KNaNb2O6 (space group R3) by SevenNet-0+D3(BJ) (machine-learned potential) -> unit cell volume (hexagonal axes) 424.3 Å³, number of atoms in the cell 30
In2PtAg (space group P4/mmm, No. 123) by DFT-r2SCAN -> unit cell volume (4 atoms) 75.53 Å³, volume per atom 18.88 Å³